DFT-r2SCAN gives ordered inverse spinel Mg2TiO4 a conventional cell volume of 300.2 Å³, a number of atoms in the cell of 28 and a volume per atom of 10.72 Å³.
DFT-PBEsol gives orthorhombic Hg2MgZnSe4 (space group Aem2) a conventional cell volume of 846.4 Å³ and a number of formula units Z of 4.